SevenNet-l3i5 (machine-learned potential) run on CuAuSn8 (space group C222) finished: cell volume = 509.5 Å³, number of formula units Z = 2, volume per atom = 25.48 Å³
r2SCAN meta-GGA run on TaVAu6 (space group #65) finished: unit cell volume (16 atoms) = 274.0 Å³